{"compound": "Li3Ni2Fe2O8", "space_group": "P-1", "method": "HSE", "size of the largest magnetic moment inside any iron atomic sphere [μ_B]": 4.01, "size of the largest magnetic moment inside any nickel atomic sphere [μ_B]": 1.69, "size of the largest magnetic moment inside any oxygen atomic sphere [μ_B]": 0.16}